We ran LDA on the (010) surface of Cr4N (space group Fdd2) (9.2 Å film) and found that its DOS within ~0.2 eV of EF is 1.051 states/eV per atom.

We ran PBEsol on Al2CoFe2Ga2 (space group Fmmm) and found that its DOS within ~0.2 eV of EF is 0.457 states/eV per atom.

When the Ir6Ti5Zn (0 0 1) surface (space group Immm) (slab thickness = 12.3 Å) is calculated with r²SCAN, the DOS within ~0.2 eV of EF is 0.737 states/eV per atom.

When Ni3Rh2 (space group Immm) is calculated with MS-PBEl, the DOS within ~0.2 eV of EF is 1.055 states/eV per atom, the spin polarization around the Fermi energy is -45.65 % and the maximum local spin moment is 0.895 μB.

We ran HISS on the AlFe3 (1 0 0) surface (space group I4/mmm) (slab thickness = 4.0 Å) (remark: doubtful: the run may have ended in a false, metastable or unconverged electronic or spin state) and found that its DOS within ~0.2 eV of EF is 0.153 states/eV per atom and its spin polarization around the Fermi energy is 72.98 %.

We ran rVV10 on PtSe3TeTi (space group P3m1) and found that its DOS within ~0.2 eV of EF is 0.500 states/eV per atom, its Voigt–Reuss–Hill shear modulus is 22.77 GPa, its VRH-averaged elastic modulus E is 58.36 GPa, its C11 is 109.1 GPa, its C12 is 36.16 GPa and its C13 is 25.50 GPa.

When B3Ru2 (space group P63/mmc) (at 5 GPa) is calculated with r²SCAN-L, the DOS within ~0.2 eV of EF is 0.203 states/eV per atom.

When NbPt (space group Pmma) is calculated with LDA, the DOS within ~0.2 eV of EF is 0.837 states/eV per atom and the average electron speed at the Fermi level is 4.197 10⁵ m/s.

We ran BEEF-vdW on the AuBa6Pt2 (10-10) surface (space group P-31m) (slab thickness = 20.5 Å) and found that its DOS within ~0.2 eV of EF is 0.743 states/eV per atom.

When Ta3Zr2CN4 (space group P3m1) (on the lattice of Ta3Nb2CN4) is calculated with LDA, the DOS within ~0.2 eV of EF is 0.461 states/eV per atom.

We ran r²SCAN-L on AgAl3CuPt (space group Pmm2) and found that its DOS within ~0.2 eV of EF is 0.389 states/eV per atom.

When AuIn2Ti3 (space group P4/mmm) is calculated with r²SCAN+SOC, the DOS within ~0.2 eV of EF is 0.889 states/eV per atom.

When a slab cut parallel to the (10-10) plane of Al3CoNi2Zr3 (film thickness ~12 Å, plane indexed on the ordered lattice, Pd replacing the outermost Ni atoms) is calculated with PBEsol, the DOS within ~0.2 eV of EF is 0.804 states/eV per atom.

When Ge3Y4Zn (space group P4/mmm) is calculated with HSE06, the DOS within ~0.2 eV of EF is 0.556 states/eV per atom.

When Ge2LaPdZn (space group I-4m2) ((110)-plane biaxial strain: +1%) is calculated with LDA+SOC, the DOS within ~0.2 eV of EF is 0.263 states/eV per atom.

We ran PBEsol on CaLuZn (space group I4mm) (fixed CaLaZn cell) and found that its DOS within ~0.2 eV of EF is 0.904 states/eV per atom, its average electron speed at the Fermi level is 3.126 10⁵ m/s, its direction-averaged ωp is 3.191 eV, its in-plane Drude plasma frequency is 3.213 eV, its Drude ħω_p (c-axis component) is 3.146 eV and its orientationally averaged ρλ figure of merit is 18.53 10⁻¹⁶ Ω m².

When TiNb3C4 (space group Pm-3m) (on the lattice of Nb3CrC4) is calculated with r²SCAN, the DOS within ~0.2 eV of EF is 0.315 states/eV per atom.

We ran HSE12s on CuNi2PdSc4 (space group R-3m) (+1.5% [0001]/[1-100] shear strain) and found that its DOS within ~0.2 eV of EF is 0.506 states/eV per atom, its energy difference ΔE with respect to the unstrained lattice is 0.526 meV/atom and its τ is 0.679 GPa.

When 1T-NbTe2 (space group P-3m1) is calculated with r²SCAN+D3(BJ), the DOS within ~0.2 eV of EF is 0.616 states/eV per atom and the average electron speed at the Fermi level is 4.638 10⁵ m/s.

We ran PBEsol on the Pd5ScZn4 (1 1 0) surface (space group P4/mmm) (slab thickness = 4.5 Å) and found that its DOS within ~0.2 eV of EF is 0.486 states/eV per atom.

We ran WC on Ru2NiAl (space group Fm-3m) and found that its DOS within ~0.2 eV of EF is 1.139 states/eV per atom and its average electron speed at the Fermi level is 2.738 10⁵ m/s.

When Rh2YZn2 (space group P4/mbm) is calculated with HSE12, the DOS within ~0.2 eV of EF is 0.215 states/eV per atom.

When AgCaSi2Zn (space group I-4m2) ((001)-plane biaxial strain: +3%) is calculated with HSE06, the DOS within ~0.2 eV of EF is 0.167 states/eV per atom and the half-trace of the in-plane stress tensor (compression negative) is 3.986 GPa.

We ran rMS-RPBEl on the Al2GeLa2 (1 0 0) surface (space group Cmcm) (slab thickness = 6.1 Å) (remark: doubtful: the cells may differ in a second way, such as a distortion that only some of them made, so their differences needn't come from the stated change) and found that its DOS within ~0.2 eV of EF is 0.614 states/eV per atom.

We ran TPSS on Se3Ta2 (space group P21/m) (under uniaxial strain of +1% in the [100] direction) and found that its DOS within ~0.2 eV of EF is 0.421 states/eV per atom.

We ran r²SCAN on NiAgCu2 (space group P2/m) (+2% biaxial strain in the (100) plane, other dimensions held) and found that its DOS within ~0.2 eV of EF is 0.493 states/eV per atom, its average electron speed at the Fermi level is 5.210 10⁵ m/s, its energy difference ΔE with respect to the unstrained lattice is 10.22 meV/atom and its half-trace of the in-plane stress tensor (compression negative) is 6.316 GPa.

We ran r²SCAN on the La5Sb6Y (0 1 0) surface (space group C2/m) (slab thickness = 6.8 Å) (remark: doubtful) and found that its DOS within ~0.2 eV of EF is 0.424 states/eV per atom.

When Fe2MnPt (space group R-3m) is calculated with HSE06 (remark: not the ground state), the DOS within ~0.2 eV of EF is 0.475 states/eV per atom, the spin polarization around the Fermi energy is -45.89 % and the maximum local spin moment is 4.060 μB.

When Cu3Ge (space group Pm-3m) (+0.75% shear strain between [001] and [110]) is calculated with PBEsol, the DOS within ~0.2 eV of EF is 0.310 states/eV per atom, the average electron speed at the Fermi level is 9.816 10⁵ m/s, the energy difference ΔE with respect to the unstrained lattice is 0.176 meV/atom and the τ is 0.540 GPa.

When HfN5Ti2V2 (space group R3m) is calculated with PBEsol, the DOS within ~0.2 eV of EF is 0.486 states/eV per atom.

When Mn4Nb5Ru (space group P4/mmm) ((001)-plane biaxial strain: +3%) is calculated with LDA (remark: doubtful: the average over energy may be far from the value at the Fermi level itself, and can even change the other way), the DOS within ~0.2 eV of EF is 0.672 states/eV per atom.

When C54 Si2Ti (under uniaxial strain of -1.2% in the [100] direction) is calculated with TM, the DOS within ~0.2 eV of EF is 0.362 states/eV per atom, the energy difference ΔE with respect to the unstrained lattice is 2.284 meV/atom and the uniaxial stress (+ tensile, − compressive) is -4.302 GPa.